[DFT-r2SCAN] orthorhombic Nb2BeB (space group Amm2, no. 38): electric field gradient V_zz at Be = 0.09 ×10²¹ V/m², asymmetry parameter η of the Be EFG tensor = 0.84, Be NQCC (absolute value) = 0.110 MHz, frequency of the uppermost Be NQR line = 0.061 MHz, electric field gradient V_zz at B = -0.03 ×10²¹ V/m²
[DFT-HSE06] monoclinic NiInTaSe3 (space group P21/m, no. 11): calculated band gap with SOC = 0.00 eV
[r2SCAN+rVV10 with HSE06 band edges] ZrS3 (space group Cmcm), N on S's site, site 8g at 0.2 0.91 0.25, in the growth that favours it most: defect formation energy E^f for a mid-gap Fermi level = 2.56 eV
[r2SCAN+rVV10] InN(10-10) deposited on Ba2CaWO6(101), fit 3: separation work = 1.32 J/m2, d_min (film–substrate) = 2.19 Å, interface dipole Δ = 2.84 eV
[DFT-r2SCAN] Ta5Sb (space group Cmmm): maximum ρλ over the transport axes = 19.6 ×10⁻¹⁶ Ω m²
[r2SCAN+U] monoclinic MgTi5O10 (space group P21, no. 4): V/N = 11.6 Å³ per atom
[the study of adsorption in HSE06+D4 (starting from r2SCAN's structures)] tetragonal CuGa2AsS2 (space group I-4m2, no. 119), (100) surface plane: energy of adsorption of NH3 from the D4-corrected HSE06 hybrid functional = -1.77 eV
[DFT-r2SCAN] matlockite-type BaFI (space group P4/nmm), (100) surface, 4.6 Å film: calculated bandgap energy = 4.76 eV
[DFT-r2SCAN] θ-dinickel silicide (space group P63/mmc, no. 194), (0001) surface plane, outermost layer half a plane of Ni, subsurface NiSi: surface energy = 2.01 J/m2
[DFT-r2SCAN] tetragonal Nb4WMn5 (space group P4/mmm, no. 123): lightness (L*) = 83, a* = 1, b* = 2, C* (CIELAB color) = 2
[DFT-r2SCAN] YSc5Al3 (space group P63/mcm): unscreened plasma frequency = 2.52 eV, root mean square (RMS) electron velocity on the Fermi surface = 2.36 ×10⁵ m/s, ρ_0λ product = 20.0 ×10⁻¹⁶ Ω m², ħω_p,min = 2.18 eV, max. plasma freq. = 3.09 eV, ρ_0λ along the best axis = 13.6 ×10⁻¹⁶ Ω m²
[DFT-r2SCAN] orthorhombic K2PdAs2 (space group Cmcm, no. 63): V/N = 28.2 Å³ per atom
[DFT-PBEsol] rhombohedral Lu4AuCu2Ga (space group R-3m, no. 166) (remark: without LO-TO splitting): highest optical phonon frequency at Γ = 162 1/cm
[r2SCAN+rVV10] orthorhombic tin ditelluride (SnTe2) (space group Pbca, no. 61), (100) surface plane, outermost layer Te, subsurface Sn: mean tensile surface stress (τ_11 + τ_22)/2 = 0.6 N/m
[DFT-r2SCAN] monoclinic Ba3CdSn2O8 (space group Pm, no. 6): low-frequency dielectric constant = 14.5
[DFT-r2SCAN] orthorhombic Sc7Ga3N2 (space group Cmmm, no. 65): absorptive part ε_2 of the interband dielectric function averaged from 800 to 2500 nm = 17